{"compound": "FePd6", "space_group": "C2/m", "method": "r²SCAN", "volume of the unit cell [Å³]": 204.8, "number of formula units Z": 2}
{"compound": "vacancy-ordered double perovskite cesium chlorostannate", "method": "PET-OMat-S (machine-learned potential)", "volume of the unit cell [Å³]": 1245, "number of atoms in the cell": 36}
{"compound": "Al2AsSb", "space_group": "No. 166", "method": "PBEsol", "volume of the unit cell (hexagonal axes) [Å³]": 246.5, "number of formula units Z": 3}
{"compound": "YSc2Fe", "space_group": "P21/m", "method": "r²SCAN", "volume of the unit cell (16 atoms) [Å³]": 370.1}
{"compound": "LaCu2F6", "space_group": "C2/m", "method": "r2SCAN+D4", "volume of the unit cell [Å³]": 262.6, "number of atoms in the cell": 18}
{"compound": "delafossite copper aluminum dioxide", "space_group": "No. 166", "method": "PET-OMAD-S (machine-learned potential)", "volume of the unit cell (hexagonal axes, Z = 3) [Å³]": 119.0}
{"compound": "Y3CaTe4", "space_group": "No. 221", "method": "r2SCAN+rVV10", "volume of the unit cell (Z = 1) [Å³]": 235.1, "volume per atom [Å³]": 29.39}
{"compound": "Ti2PoS3", "space_group": "No. 187", "method": "rev-vdW-DF2", "volume of the unit cell [Å³]": 124.6, "number of formula units Z": 1, "volume per atom [Å³]": 20.77}